Task: estimate the HSE06 result for LaNbO4 (lanthanum niobium oxide) (#36).
Answer: cell volume (24 atoms) 326.2 Å³ and volume per atom 13.59 Å³

Task: estimate the rev-vdW-DF2 result for Pb2GaI5 (lead gallium iodide) (#156).
Answer: unit cell volume (8 atoms) 328.2 Å³

Task: estimate the PBEsol result for Au7Cd3 (C2/m).
Answer: unit cell volume 353.3 Å³ and number of formula units Z 2

Task: estimate the r²SCAN+rVV10 result for V3WAl2C2 (vanadium tungsten aluminum carbide) (#156).
Answer: volume of the unit cell 96.88 Å³ and number of formula units Z 1